Computed values

Ag8Al (P-31m), spin-orbit: if heavy
functional: phonons alone in r²SCAN, at 300 K
phonon-limited electrical resistivity at 300 K (r2SCAN, including any spin-orbit correction): 4.41 μΩ·cm
electron mean free path λ (300 K): 24.1 nm